First-principles data

r²SCAN gives Al11Cr4 (100) in P-1, No. 2 (terminated by a half-occupied layer of Al over Al and 2 Al) an isotropic surface stress f (tensile positive) of 0.6 N/m. r²SCAN gives AsHSr in P21/m, No. 11 a conduction-band density-of-states effective mass of 0.76 m_0, an effective DOS N_c (T = 300 K) of 1.7e+19 cm^-3, a gap to the next-higher conduction band of 0.00 eV, an effective mass of a hole (m*_h) of 0.46 m_0, a valence band DOS mass of 0.62 m_0 and an effective valence band density of states (300 K) of 1.2e+19 cm^-3.